Simulation summary

According to r2SCAN+rVV10, SiTeS in P2₁/c, No. 14 has an in-plane electron mass of 0.50 m₀, an electron DOS effective mass of 2.2 m₀, a conduction band effective density of states Nc at room temperature of 8.1e+19 cm^-3, a splitting between the lowest and second-lowest conduction bands of 0.00 eV, a hole eff. mass of 2.0 m₀ and an effective hole mass in the layer plane of 2.3 m₀.
According to r2SCAN+rVV10, RbKPtP₂ in Cmcm, No. 63 has an electron DOS effective mass of 3.2 m₀, a conduction band effective density of states Nc at room temperature of 1.5e+20 cm^-3, a splitting between the lowest and second-lowest conduction bands of 0.00 eV, a hole eff. mass of 0.43 m₀, a hole density-of-states effective mass of 4.3 m₀ and a valence-band effective DOS at room temperature of 2.2e+20 cm^-3.
According to DFT-r2SCAN, Sc6Pt2Ga in Immm has a minimum scandium–platinum bond distance d_min of 2.60 angstrom and a minimum scandium–gallium bond distance d_min of 2.89 angstrom.
According to DFT-PBEsol, In₃GaNAs₃ in P1, No. 1 has a density of electronic states g(E) within roughly 0.4 eV on either side of the Fermi level of 0.117 states/eV per atom.
According to DFT-r2SCAN, TaAlB in Cmcm, No. 63 has a single-crystal elastic constant C44 of 175 GPa, a single-crystal elastic constant C55 of 198 GPa and a single-crystal elastic constant C66 of 199 GPa.
At the DFT-PBEsol level, ordered Sr₀.₅Ca₀.₅Cu in Amm2, No. 38 shows a min. optical phonon freq. at Γ (imag. as negative) of 104.3 cm^-1, a λe-ph of 0.210 and an electron mean free path at room temperature of 13.43 nm.
At the r2SCAN+rVV10 level, NiTeF2 in P2/c shows a computed band gap in the presence of spin-orbit coupling of 0.00 eV.
At the r2SCAN+U level, CoRuF₆ in R3̄, No. 148 (remark: without LO-TO splitting) shows a highest phonon wavenumber at q = 0 (without LO–TO splitting) of 615 cm^-1.
At the DFT-r2SCAN level, LaIrAl in Pbcm, No. 57 shows a reflectance at 450 nm of 48 %, a reflectance at 550 nm of 56 %, a reflectance at 633 nm of 54 % and a reflectance at 650 nm of 54 %.
At the DFT-r2SCAN level, a (112̄0)-oriented Ti₃IrPtIn₃ surface in P6̄, No. 174 (IrPt termination above Ti) shows a WF of 4.96 eV.
At the DFT-r2SCAN level, CaYPd₄Sn₂ in P6̄m2, No. 187 shows a computed energy band gap of 0.00 eV.
At the DFT-r2SCAN level, Sr2CaPt7B2 in R-3m shows a magnitude of the Ca quadrupole coupling constant of 3.52 MHz, a highest pure quadrupole resonance frequency of calcium of 0.754 MHz and a ηQ(B) of 0.00.
According to the study of doping limits (r2SCAN, against HSE06's band edges), Sr3WO6 in P21/c has an EC − EF at the n-type doping limit of 0.26 eV.
According to DFT-r2SCAN, LiNpF₆ in Fm3̄m, No. 225 has a valence-band effective DOS at room temperature of 9e+20 cm^-3, a ΔE to next VB (same spin) of 0.49 eV and a separation of the valence-band edges of the two spin channels of 2.72 eV.
According to DFT-r2SCAN, Au5Zn2In in Cmmm has an absorption cross section per particle volume (C_abs/V) for a small sphere immersed in water, 400 to 700 nm of 16 μm²/μm³ and an absorption cross section per particle volume (C_abs/V) for a small sphere immersed in water, 700 to 1350 nm of 2.7 μm²/μm³.
At the DFT-HSE06 level, K₃Nb₂S₁₁ in C2/c, No. 15 shows a computed smallest valence-to-conduction band separation at the same k-point of 2.35 eV and a computed band gap in the presence of spin-orbit coupling of 2.32 eV.
According to DFT-r2SCAN, Pd₆CuIn in P4/mmm, No. 123 has a bare conduction-electron plasma energy Ep of 5.41 eV, a plasmonic figure of merit −ε′/ε″ at 633 nm of 0.56, a solar energy absorption of an opaque layer of 31 %, a luminous transmittance of a 10 nm thick film of 26 %, a spectral width of the indefinite-permittivity range of 0.00 eV and an average interband ε₂ between 800 and 2500 nm of 37.
According to DFT-HSE06, Sn₂OI₂ in C2/m, No. 12 has a magnetic moment of 0.00 μB per atom.
According to r2SCAN+rVV10, Ca₂Ge₂Bi in Cmmm, No. 65 (remark: elastically unstable) has a single-crystal elastic constant C44 of 6.2 GPa, a single-crystal elastic constant C55 of 32.4 GPa and a single-crystal elastic constant C66 of -5.0 GPa.
At the DFT-r2SCAN level, SrGaF₅ in C2/c, No. 15 shows a conduction-band effective mass of 0.59 m₀.
At the DFT-r2SCAN level, Sc₆NbTe₂ in P6̄2m, No. 189 shows an interband part of Im ε(ω) at a photon energy of 0.5 eV of 39, an interband part of Im ε(ω) at a photon energy of 0.75 eV of 42, an interband part of Im ε(ω) at a photon energy of 1 eV of 25, an interband part of Im ε(ω) at a photon energy of 1.25 eV of 23, an interband part of Im ε(ω) at a photon energy of 1.5 eV of 27 and an interband part of Im ε(ω) at a photon energy of 2 eV of 19.
According to r2SCAN+rVV10, SiCl₄ in P2₁/c, No. 14 has a modulus of rigidity of 5.1 GPa, a Young's modulus (Y) of 12.6 GPa, a transverse contraction ratio of 0.23, a theoretical density of 2.06 g/cc, an incompressibility K of 7.8 GPa and a universal anisotropy factor AU of 0.21. Experiment gives SiCl4 (phase not stated) a density of 1.9 g/cm³ (176 K, solid).
At the DFT-r2SCAN level, La₂Pt₄Sn₃Sb in P4̄m2, No. 115 shows a spectral width of the indefinite-permittivity range of 0.00 eV and an average interband ε₂ between 800 and 2500 nm of 28.
According to DFT-r2SCAN, BaCa₂Mg₂Sn₂ in R3̄m, No. 166 has an EFG tensor eigenvalue Vzz for Sn of -4.93 ×10²¹ V/m² and a ηQ(Sn) of 0.00.
At the DFT-r2SCAN level, AcAlTe₂ in P2₁/m, No. 11 shows a static dielectric constant κ of 32.5.
According to HSE06+D3, C5FeO5 in C2/c (-2.4% biaxial strain in the (100) plane) has a computed energy band gap of 4.88 eV.
At the DD-RSH-CAM level, delafossite CuAlO₂ in R3̄m, No. 166 (+1.6% strain along [112̄0], no Poisson relaxation) shows a computed Eg^dir of 5.322 eV.
At the r2SCAN+U level, the (110) surface of NaCaMn2(HPO4)2(PO4) in C2/c (ending in O over NaMnO) shows an E_CBM − ESS (lowest unoccupied surface state) of 0.56 eV and an isotropic surface stress f (tensile positive) of 1.4 N/m.
According to HSE06 + spin-orbit coupling, Ge/Si0.4375Ge0.4375Sn0.125 on Ge(001) has a CBO (Si₀.₄₃₇₅Ge₀.₄₃₇₅Sn₀.₁₂₅ relative to Ge) of -0.089 eV, a VBO (Ge relative to Si₀.₄₃₇₅Ge₀.₄₃₇₅Sn₀.₁₂₅) of 0.144 eV, a computed bandgap of Ge of 0.716 eV and a computed bandgap of Si₀.₄₃₇₅Ge₀.₄₃₇₅Sn₀.₁₂₅ of 0.770 eV.
At the DFT-r2SCAN level, TaPd₂ in Immm, No. 71 shows a root-mean-square displacement of tantalum atoms along a at 298 K of 0.079 angstrom, an rms displacement u_rms of Ta along [010] at T = 298 K of 0.063 angstrom, a root mean square atomic displacement (Ta, ∥ c, 298 K) of 0.063 angstrom, a root-mean-square displacement of palladium atoms along a at 298 K of 0.075 angstrom, an rms displacement u_rms of Pd along [010] at T = 298 K of 0.073 angstrom and a root mean square atomic displacement (Pd, ∥ c, 298 K) of 0.064 angstrom.
At the DFT-r2SCAN level, La₂MgAl₂ in Cmmm, No. 65 shows a La-5d N(EF) per eV per La atom of 1.64, a La-4f N(EF) per eV per La atom of 0.10 and an Al-3p N(EF) per eV per Al atom of 0.58.
According to DFT-PBEsol, Co₇Ag in P6̄m2, No. 187 (+2.4% strain along [112̄0], no Poisson relaxation) (remark: doubtful) has a strain-induced change in total energy of 5.634 meV atom⁻¹.